Within r²SCAN+U, SnVSbO6 in No. 102 is found to have a distance to the next valence band of its spin of 0.00 eV.

Within DFT-r2SCAN, Rb2PtO2 in I4/mmm is found to have a distance to the next valence band of its spin of 0.00 eV.

Cs3NaNp2Se6 in No. 12 was studied in r²SCAN+rVV10, where its distance to the next valence band of its spin equals 0.02 eV.

Within r²SCAN+U+rVV10, HfTiCl6 in P-31c is found to have a distance to the next valence band of its spin of 0.00 eV.

K3Bi3US8 in No. 166 was studied in r²SCAN+rVV10, where its distance to the next valence band of its spin equals 0.01 eV.

VI2·2H2O in No. 2 was studied in r²SCAN+U+rVV10, where its distance to the next valence band of its spin equals 0.21 eV.

Cu2FeF9 in No. 164 was studied in r²SCAN+U, where its distance to the next valence band of its spin equals 0.00 eV.

CaFeGe2O6 in No. 14 was studied in r²SCAN+U, where its distance to the next valence band of its spin equals 0.00 eV.

Within DFT-r2SCAN, CsK2PuF6 in No. 146 is found to have a distance to the next valence band of its spin of 0.20 eV.

Na2Np2O7 in P21/c was studied in DFT-r2SCAN, where its distance to the next valence band of its spin equals 0.00 eV.

Mo5O12F3 in P1 was studied in r²SCAN+U, where its distance to the next valence band of its spin equals 0.21 eV.

Within r²SCAN+U, NiMn5O4(BO3)2 in No. 26 is found to have a distance to the next valence band of its spin of 0.23 eV.

Within r²SCAN+U, CaCrO2Br in No. 12 is found to have a distance to the next valence band of its spin of 0.15 eV.

Within r²SCAN+rVV10, Ag2CuPuCl8 in No. 2 is found to have a distance to the next valence band of its spin of 0.13 eV.

Na3CeBr6 in C2 was studied in r²SCAN+U, where its distance to the next valence band of its spin equals 1.45 eV and its distance to the valence top of the other spin equals 1.45 eV.

Within r²SCAN+U, Sr3Fe2O4Cl2 in No. 139 is found to have a distance to the next valence band of its spin of 0.00 eV.